CrPS4 [C2/m]; r2SCAN+rVV10; energy lowering from the trial's own spin structure to the most stable one found, whether collinear or non-collinear 0.0 meV per magnetic atom; energy lowering due to spin noncollinearity with the structure frozen 0.0 meV per magnetic atom; energy gain of noncollinear order over the lowest collinear state 0.0 meV per magnetic atom; stabilisation energy of non-coplanar magnetic order with respect to the lowest-energy planar or collinear order 0.0 meV per magnetic atom; energy of the FM state above the lowest magnetic order (collinear or noncollinear) 1 meV per magnetic atom; magnetisation with non-collinear order allowed 0.00 T